Simulation summary

Formula	Space group	Method	Conventional cell volume [Å³]	Number of atoms in the cell	Volume per atom [Å³]
Sr3Cu6Ga5	Immm, orthorhombic	r²SCAN	532.8	28	19.03